First-principles data

1. alpha-yttrium trialuminide: DFT (PBEsol) resistivity from phonons at 300 K (in the basal plane) 24.52 μΩ cm, resistivity from phonons at 300 K (along c) 11.47 μΩ cm, electron-phonon coupling constant λ 0.286, electrons' mean free path at 300 K 10.43 nm